Calculated properties

Task: estimate the r2SCAN result for In₂ScK₃O₆ (space group C2/m).
Answer: cell volume V 341.5 Å³ and number of atoms in the cell 24

Task: estimate the PBEsol result for Pb₇S₅Se₂ (space group R-3m).
Answer: unit cell volume (hexagonal axes) 1110 Å³ and number of atoms in the cell 42

Task: estimate the r²SCAN+rVV10 result for C₂₁H₁₇NO (space group P2₁).
Answer: unit cell volume 714.4 Å³ and number of formula units Z 2

Q: What does PBE give for Mg₄Se₃S (space group Pm-3m)?
A: The volume of the conventional unit cell is 160.8 Å³ and the number of formula units Z is 1.

Task: estimate the PBEsol result for In2Ga5As5Sb2 (space group R3m).
Answer: unit cell volume (hexagonal axes, 42 atoms) 1090 Å³

Task: estimate the rMS-RPBEl result for cubic Hf3N4 (space group I-43d).
Answer: volume of the unit cell (Z = 4) 299.4 Å³

Task: estimate the PBEsol result for Ni₂ZnO₄ spinel.
Answer: unit cell volume 544.2 Å³, number of formula units Z 8 and volume per atom 9.717 Å³

Task: estimate the r2SCAN result for Pt₇Ir₂Hf₃ (space group P4/mmm).
Answer: conventional cell volume 190.7 Å³ and number of formula units Z 1